AgAl (P2<sub>1</sub>/m, monoclinic) by r2SCAN meta-GGA => imaginary part of the interband dielectric function at 3 eV 16, imaginary part of the interband dielectric function at 5 eV 2.8
KRhO<sub>2</sub> (R-3m, rhombohedral) by r2SCAN meta-GGA => formation energy -1.28 eV per atom
Ba2Pt6BP (R-3m) by r2SCAN meta-GGA => bare plasma frequency ω<sub>pl</sub> 2.00 eV, RMS Fermi velocity 2.81 ×10⁵ m/s, ρ<sub>0λ</sub> product 40.0 ×10⁻¹⁶ Ω m², lowest Drude plasma frequency 1.32 eV, plasma frequency along the direction where it is highest 2.27 eV, best-axis ρλ 32.1 ×10⁻¹⁶ Ω m²
MgZn<sub>4</sub>O<sub>5</sub> (P3m1, trigonal) by HISS => computed HISS band gap 3.63 eV, offset of the lowest direct gap above the band gap calculated with HISS 0.00 eV [lab value: Zn0.8Mg0.2O (alloy, wurtzite, P63mc): optical gap = 3.75 eV (film, 300 K, nominal composition, Mg fraction 0.1725 by EDX, Tauc plot of absorption)]